First-principles data

crystal & symmetry & system & theory & result \\
\hline
Cu4WO5 & I-4 & temperature: 300 & r2SCAN+U & maximum directional κL at 300 K from the r2SCAN+U phonon Boltzmann transport equation 1.78 W m⁻¹ K⁻¹; directionally averaged isotopically pure lattice thermal conductivity κ_lat at 300 K from the Boltzmann transport equation with r²SCAN+U 1.32 W m⁻¹ K⁻¹; Γ_4ph/Γ_total of heat-carrying phonons at 300 K (r2SCAN+U, BTE) 30.6 %; thermal-conductivity-weighted median phonon mean free path Λ50 at 300 K (Boltzmann transport, r2SCAN with Hubbard U) 9.5 nm; BTE-calculated LTC along the a axis at 300 K using r2SCAN+U 1.09 W m⁻¹ K⁻¹; lattice contribution to the thermal conductivity along b at 300 K (Peierls–Boltzmann equation, r2SCAN with a Hubbard U correction) 1.09 W m⁻¹ K⁻¹ \\
TaNb3Co2Si4 & Cm & - & PET-OMat-S (machine-learned potential) & lowest optical phonon frequency at Γ (imaginary shown as negative) 108.7 cm^-1 \\